Calculations on a substitutional Li impurity at the Sr site in monazite-type SrSeO4 (μi fixed by the host's decomposition phases) with r²SCAN with HSE06 band edges yield a formation energy at the VBM for charge state +1 of 1.95 eV, a formation energy at the VBM for charge state 0 of 2.55 eV and a formation energy at the VBM for charge state -1 of 4.27 eV. Calculations on FrTbCdSe3 (Cmcm, orthorhombic) with r²SCAN+rVV10 yield a conduction-band density-of-states effective mass of 0.26 m_0, a conduction band effective density of states Nc at 300 K of 3.4e+18 per cm³, a ΔE to next CB of 0.24 eV, a hole effective mass mh* of 0.82 m_0, a m*_DOS,h of 1.3 m_0 and an effective density of states in the valence band at 300 K of 3.6e+19 per cm³. With DFT-LDA, we obtain for TiRu3 (Pm-3m, cubic) a D(E) averaged from about 0.2 eV below to about 0.2 eV above EF of 1.115 states/eV per atom and a mean Fermi speed of 4.463 10⁵ m/s. With r²SCAN+U, we obtain for Fe2OBr2 (Fddd, orthorhombic) a ΔEf of -1.03 eV per atom. With r²SCAN shifted to the HSE06 gap, we obtain for CsPt(SO4)2 (P-1, triclinic) a static refractive index n(0) of 1.93, a high-frequency dielectric constant ε∞ of 3.71, a refractive index at 589 nm of 2.24, a long-wavelength birefringence of 0.430, a double refraction for 589 nm light of 0.578 and a direct-transition absorption onset at α = 1 × 10⁴ cm⁻¹ of 1.82 eV. With HSE06 hybrid DFT, we obtain for K2AgPu2S6 (C2/m, monoclinic) a calculated smallest direct band-gap energy Eg,dir of 0.78 eV. Calculations on a-Ge19Si15Se66 with HSE06 hybrid DFT (remark: a learned potential made the glass) yield a calculated Eg excluding tail states of 2.316 eV. With r²SCAN+rVV10, we obtain for an α-BiTaO4(010)/orthorhombic LaFeO3(110) stack a work per unit area to separate the interface into two free surfaces of 1.19 J m-2, a minimum interfacial distance of 2.29 angstrom and a dipole potential step across the interface of -0.742 eV. Calculations on CsLiUCl5 (C2/c, monoclinic) with r²SCAN+U yield a magnetic moment on the uranium atom of 2.72 Bohr magnetons. Calculations on MgCdO2 (R-3m) with HSE06 hybrid DFT yield a calculated smallest direct band-gap energy Eg,dir of 3.42 eV. With r2SCAN meta-GGA, we obtain for KCuAsO4 (I-4, tetragonal) a net magnetic moment μ of 0.14 μB/atom. Calculations on Y3PdPt (P-1) with r2SCAN meta-GGA yield a dNN(Pd–Pd) of 2.81 angstrom and a minimum yttrium–platinum bond distance d_min of 2.84 angstrom. With r²SCAN+rVV10, we obtain for SbS2 (C2/m) a highest phonon frequency ω_max of 482 1/cm, an average phonon frequency of 186 1/cm, a TD derived from the average phonon frequency of 357 K, a width of the largest phonon bandgap of 129 1/cm, a zero-point energy (ZPE) of 34.6 meV/atom and a cv at 298 K of 0.370 J/g·K. With r2SCAN meta-GGA, we obtain for LaCu3Ru4O12 (Im-3) an occupation n_5d per La atom of 1.1, an occupied La 5d band centre relative to EF of -5.22 eV, an occupation n_4f per La atom of 0.2, an occupied La 4f band centre relative to EF of -3.63 eV, an occupation n_3d per Cu atom of 9.2 and an occupied Cu 3d band centre relative to EF of -3.25 eV. With r²SCAN+rVV10, we obtain for Na2TlSbS4 (P-42_1c, tetragonal) a ΔE_hull of 0.0 meV/atom, an E_coh per atom of 3.24 eV per atom, a crystallographic density Dx of 4.25 g/cm^3 and a SOC-corrected formation energy of -0.751 eV per atom. Calculations on FeNi9Cu2 (P4/mmm) with r²SCAN + SOC yield a Cu orbital moment for magnetization along the c axis of 0.003 Bohr magnetons and a m_orb(Cu) for M ∥ a of 0.001 Bohr magnetons. With r²SCAN+D4, we obtain for K2O2 (Cmce, orthorhombic) a ΔEf of -1.20 eV per atom. Experiment gives it a formation enthalpy of -494.1 kJ/mol (298.15 K). Calculations on the Sr4In2N(001) surface (I4_1/amd, tetragonal) (terminated by In over Sr) with r2SCAN meta-GGA yield an In surface-atom displacement along the outward normal, referenced to the slab center of -0.39 angstrom. Calculations on Mg2Au3Zn2 (Cmmm, orthorhombic) with r2SCAN meta-GGA yield a mean Bader charge on magnesium atoms of 1.62 e, a mean Bader charge on gold atoms of -1.30 e and a mean Bader charge on zinc atoms of 0.32 e. With DFT (PBEsol), we obtain for In2O3 (P31c, trigonal) a calculated band gap of 0.16 eV. When In2O3 (Ia-3) is measured, the optical gap is 3.75 eV (undoped). Calculations on MgHg3S4 (P-43m, cubic) with r²SCAN+rVV10 and r²SCAN (remark: signs depend on the cell's orientation) yield a piezoelectric charge coefficient d14 of 31.4 pC/N. Calculations on LaYPd4Si4 (P4/mmm, tetragonal) with r2SCAN meta-GGA yield a 400–700 nm absorption cross section per volume of a sphere in water in the small-particle limit of 26 μm²/μm³ and a 700–1350 nm absorption cross section per volume of a sphere in water in the small-particle limit of 6.2 μm²/μm³. Calculations on 2H-NbS2 (2H-type trigonal prismatic starting geometry) with MACE-MPA-0 (machine-learned potential) (remark: doubtful: it includes the strain energy of another functional's geometry) yield an energy relative to the P63/mmc phase of -20.34 meV/atom. With HSE06 hybrid DFT, we obtain for IrSbTe (P213) (+2% biaxial strain in the (111) plane, other dimensions held) a calculated minimum direct band gap of 1.661 eV, a hole effective mass mh* harmonically averaged over directions of 0.259 m_0, an energy relative to the unstrained structure of 17.19 meV/atom and a mean in-plane stress (negative in compression) of 6.016 GPa. Calculations on VGe3S8 (Immm) with DFT (PBEsol) (remark: not the ground state; doubtful) yield a ΔEf of -0.28 eV per atom. With r2SCAN meta-GGA, we obtain for the NiCo5S8(110) surface (F-43m, cubic) (terminated by a half layer of S over a half layer of Co, a half layer of S and NiCo3S4) a m_loc of the uppermost Ni sites of 0.40 Bohr magnetons and a m_loc of the uppermost Co sites of 0.17 Bohr magnetons. Calculations on K2VO(P2O7) (P4bm, tetragonal) with r²SCAN+U (remark: has imaginary modes) yield a softest phonon mode frequency (negative if unstable) of -52 1/cm, a highest phonon frequency ω_max of 1270 1/cm and a highest LO phonon frequency at Γ of 1267 1/cm. Calculations on the Mn2CoGe(001) surface (Imm2, orthorhombic) (terminated by MnCo over MnGe) with r2SCAN meta-GGA yield a WF of 4.55 eV. With r2SCAN meta-GGA, we obtain for CuZr4S8 (F-43m, cubic) an occupation n_3d per Cu atom of 9.7, an occupied Cu 3d band centre relative to EF of -2.48 eV, an occupation n_4d per Zr atom of 2.7, an occupation n_3p per S atom of 4.6 and an occupied S 3p band centre relative to EF of -3.99 eV. With DFT (PBEsol), we obtain for the Zr3Mo2Ga3B(10-10) surface (P6_3/mcm, hexagonal) an E_surf of 1.97 J m-2. Calculations on Nb15Rh (Pm-3m, cubic) with r2SCAN meta-GGA (remark: metallic, and in good metals electrons carry most of the heat) yield a ratio of bulk modulus to shear modulus of 3.85, a vl of 5.30 km/s, a transverse acoustic velocity of 2.33 km/s, an average elastic wave velocity vm of 2.63 km/s, a Debye characteristic temperature of 300 K and a κ_min of 0.82 W/m-K. Calculations on chalcopyrite CdGeAs2 (I-42d) with HSE06 + SOC yield an undoped electrical conductivity over relaxation time along the a axis at 300 K of 2e-05 ×10¹⁸ per Ω m s, an undoped electrical conductivity over relaxation time along the a axis at 600 K of 0.011 ×10¹⁸ per Ω m s, an undoped electrical conductivity over relaxation time along the a axis at 900 K of 0.12 ×10¹⁸ per Ω m s, an intrinsic σ/τ along c at 300 K of 3e-05 ×10¹⁸ per Ω m s, an intrinsic σ/τ along c at 600 K of 0.014 ×10¹⁸ per Ω m s and an intrinsic σ/τ along c at 900 K of 0.15 ×10¹⁸ per Ω m s.